| Formula | Space group | Functional | Remark | Result |
|---|---|---|---|---|
| Ge3Te2Se | P-3m1 | derived from HSE06 and from an estimate of the branch point (r²SCAN+rVV10) | - | shifted branch-point energy relative to the conduction band minimum -0.917 eV |
| TiSi2 (001) [Fddd] on top of Rb2PbCl6 (111) [Fm-3m] | - | r²SCAN+rVV10 | this method failed a lab check: work of separation | interfacial work of separation 1.90 J m-2 |